DFT results

| crystal | space group | method | result |
|---|---|---|---|
| Bi1 Na1 S2 | No. 6 | GGA-PBEsol | unit cell volume 187.3 Å³; number of atoms in the cell 8 |
| Bi1 In2 Ni3 | No. 187 | r²SCAN | unit cell volume 106.7 Å³; number of atoms in the cell 6 |
| Ni1 Sr1 | No. 194 | HSE03 | unit cell volume (Z = 2) 100.7 Å³ |
| Sb(TeO3)Cl | Pnma | r²SCAN+D4 | unit cell volume (24 atoms) 439.9 Å³ |
| Ir2 Ni1 Rh6 | No. 2 | r²SCAN | unit cell volume (Z = 1) 122.3 Å³ |
| Cl1 K1 O4 S1 Zn1 | No. 143 | r²SCAN | unit cell volume (Z = 1) 149.8 Å³ |
| Cd1 Ge4 Se1 Te4 | No. 156 | r²SCANh | unit cell volume (Z = 1) 281.8 Å³; volume per atom 28.18 Å³ |
| Au6 Co8 Pb13 Th13 | No. 146 | r²SCAN | unit cell volume (hexagonal axes) 3049 Å³; number of atoms in the cell 120; volume per atom 25.41 Å³ |
| As1 Sn2 Te1 | No. 166 | SCAN+rVV10 | unit cell volume (hexagonal axes) 325.6 Å³; number of formula units Z 3 |
| Mg2 S3 Zn1 | No. 9 | r²SCAN+rVV10 | unit cell volume 512.9 Å³; number of atoms in the cell 24; volume per atom 21.37 Å³ |
| WMoO6 | P4mm | PET-OMAD-S (machine-learned potential) | unit cell volume 111.6 Å³; number of formula units Z 1 |
| CH3Cl3Sn | Pnma | r²SCAN+rVV10 | unit cell volume (Z = 4) 610.2 Å³; volume per atom 19.07 Å³ |
| EuSiF6 | P-31c | r²SCAN | unit cell volume (Z = 2) 218.9 Å³ |
| K3 Se1 Ta1 Te3 | No. 160 | HSE | unit cell volume (hexagonal axes) 930.0 Å³; number of formula units Z 3 |
| Ag1 Sn1 | No. 166 | GGA-PBEsol | unit cell volume (hexagonal axes, 6 atoms) 126.5 Å³ |
| Au4 Ca2 Ga3 Sb1 | No. 115 | r²SCAN | unit cell volume (Z = 1) 214.6 Å³ |
| As1 Au1 La1 | No. 194 | r²SCAN | unit cell volume (12 atoms) 289.6 Å³ |
| Al6PAs5 | C222 | GGA-PBEsol | unit cell volume (24 atoms) 538.1 Å³; volume per atom 22.42 Å³ |
| Ba1 O6 Pb1 Ti2 | No. 123 | GGA-PBEsol | unit cell volume (Z = 1) 122.8 Å³ |
| ordered Mg$_{0.4}$Cd$_{0.6}$Te$_{0.2}$S$_{0.8}$ | No. 1 | r²SCAN | unit cell volume (10 atoms) 259.7 Å³ |
| Ag1 Al1 In1 La1 | No. 216 | GGA-PBEsol | unit cell volume 364.9 Å³; number of formula units Z 4 |
| Au2 Ti1 | No. 63 | r²SCAN | unit cell volume (Z = 4) 201.7 Å³ |
| Al2 C2 Sr1 | No. 164 | GGA-PBEsol | unit cell volume 69.68 Å³; number of atoms in the cell 5; volume per atom 13.94 Å³ |
| As1 Ir1 Si1 | No. 31 | r²SCAN | unit cell volume 97.74 Å³; number of atoms in the cell 6 |
| B5 P3 Sb2 | No. 160 | DFT-LDA | unit cell volume (hexagonal axes, Z = 3) 415.0 Å³; volume per atom 13.83 Å³ |
| Fe1 Hg1 Mo1 O4 | No. 119 | r²SCAN+U | unit cell volume 319.1 Å³; number of formula units Z 2; volume per atom 22.79 Å³ |
| Sr2SnS3F2 | Pnma | OFR2 | unit cell volume 654.7 Å³; number of atoms in the cell 32 |
| In2 S2 Se1 | No. 166 | r²SCAN+D3(BJ) | unit cell volume (hexagonal axes, Z = 3) 349.9 Å³ |
| ordered AlP$_{0.875}$As$_{0.125}$ | No. 42 | GFN1-xTB (tight binding) | unit cell volume 1373 Å³; number of atoms in the cell 64 |
| chalcopyrite AuInSe$_{2}$ | - | r²SCAN | unit cell volume (Z = 4) 442.2 Å³ |
| Cu2NiAsS4 | I-42m | MACE-MPA-0 (machine-learned potential) | unit cell volume (16 atoms) 292.1 Å³ |
| Si3Ge2C3 | Cmm2 | PET-OMat-S (machine-learned potential) | unit cell volume 216.8 Å³; number of formula units Z 2 |